First-principles data

Task: estimate the r²SCAN result for GaCo$_2$Ge (P4/mmm).
Answer: average volume per atom 11.8 Å3/atom

Task: estimate the r²SCAN+rVV10 result for AuFrCl$_4$ (C2/c).
Answer: average volume per atom 31.1 Å3/atom